Simulation summary

formula; theory; remark; result; experiment
film of largely disordered PdTi on a-ZrO2, interfacial oxygen 7 nm⁻²; r2SCAN with HSE06 band edges; "a learned potential made the glass; doubtful"; φ_Bp 3.999 eV; -
film of Ti3Bi on a-ZrO2; r2SCAN with HSE06 band edges; "a learned potential made the glass; doubtful"; φ_Bp 4.17 eV; -
film of Sr3Hf on a-SiO2; r2SCAN with HSE06 band edges; "a learned potential made the glass; doubtful"; φ_Bp 6.28 eV; -
film of Ti3Ta on a-HfO2; r2SCAN with HSE06 band edges; "a learned potential made the glass; doubtful"; φ_Bp 4.315 eV; -
CdCu on amorphous HfO2; r2SCAN with HSE06 band edges; "a learned potential made the glass; doubtful"; φ_Bp 3.999 eV; -
film of ReRu on a-HfO2; r2SCAN with HSE06 band edges; "a learned potential made the glass; doubtful"; φ_Bp 3.522 eV; -
film of crystalline TaZr on a-HfSiO4, interfacial oxygen 2 nm⁻²; r2SCAN with HSE06 band edges; "a learned potential made the glass; doubtful"; φ_Bp 4.846 eV; -
4H-SiC(11-20) channel with an a-SiO2 dielectric; r2SCAN with dielectric-dependent hybrid r2SCAN band edges; "a learned potential made the glass; this method missed its lab check"; "valence band offset E_v(4H-SiC) − E_v(SiO2) 3.89 eV; internal photoemission threshold 5.78 eV"; the interface of SiO2 with SiC (4H): valence band offset 2.9 eV (SiC's edge is the higher, (0001) face, internal photoemission)